Ti2V2C3 in C2/m, dilute As solute
functional: DFT-r2SCAN
heat of solution of arsenic on the carbon sublattice: 2.15 eV
E$_{sol}$(As_C) at the solubility limit: 3.68 eV
misfit volume of substitutional arsenic on the carbon sublattice: 14.1 Å^3